rhombohedral SmZnPO (space group R$\bar{3}$m, #166); r²SCAN; vibrational entropy (50 K): 9.2 J/(mol K); vibrational entropy (100 K): 32.8 J/(mol K); vibrational entropy (200 K): 76.4 J/(mol K); vibrational entropy (298 K): 109.6 J/(mol K); vibrational entropy (600 K): 174.4 J/(mol K); vibrational entropy (1000 K): 224.4 J/(mol K)